Calculated properties

## thallium strontium uranium telluride Tl3Sr2UTe6 in C2/m
r²SCAN+rVV10 results
net magnetic moment μ: 0.00 μB/atom